First-principles data

Calculations on SrRuP [P4/nmm] with r2SCAN+rVV10 yield a bulk modulus of 47 GPa.
With r2SCAN meta-GGA, we obtain for Ti4Os3Be [Im-3m] a formation energy of -0.66 eV/atom.
Calculations on TiZn2Ga [P4/mmm] with r2SCAN meta-GGA yield a bulk modulus of 118 GPa.
With r2SCAN shifted to the HSE06 gap, we obtain for Cd3BeS4 [I-42m] a refractive index at long wavelengths of 2.30, an electronic permittivity of 5.28, a refractive index at 589 nm of 2.42, a birefringence at long wavelengths of 0.014, a birefringence at 589 nm of 0.020 and an onset of direct absorption at 1 per μm of 2.74 eV.